DFT results

According to r²SCAN, neutral interstitial copper in Zn7S4Te3 in R3m, #160 (42-site supercell) (remark: doubtful: the moment doesn't fit the electron count, so bands are partly filled on this k-mesh) has a net spin magnetic moment per cell of 0.750 μ_B and a largest atomic spin magnetic moment of 0.102 μ_B.